compound & space group & theory & formation energy per atom [eV per atom] \\
\hline
Pd$_{2}$GeSb & P-6m2, hexagonal & PBEsol & -0.41 \\
As$_{2}$TeSe$_{2}$ & C2, monoclinic & r2SCAN & -0.09 \\
LiB$_{2}$F$_{7}$ & C2, monoclinic & PBE & -2.89 \\
MnFeTe$_{2}$ & Pccm, orthorhombic & r2SCAN+rVV10 & -0.29 \\